r2SCAN meta-GGA gives sodium magnesium hafnium sulfide (Na₂MgHf₂S₆) (C2/m, #12) a minimum hafnium–sulfur bond distance d_min of 2.55 Å, a minimum magnesium–sulfur bond distance d_min of 2.59 Å and a minimum sodium–sulfur bond distance d_min of 2.85 Å.